DFT results

With r2SCAN, we obtain for RhGe2 [C2/m] a plasma energy ħω_p of 3.76 eV, a root mean square (RMS) electron velocity on the Fermi surface of 5.72 ×10⁵ m/s, a figure of merit ρ0λ of 20.8 ×10⁻¹⁶ Ω m², a minimum plasma energy ħω_p of 2.73 eV, a maximum plasma energy ħω_p of 5.14 eV and a ρλ along the most favorable axis of 11.7 ×10⁻¹⁶ Ω m².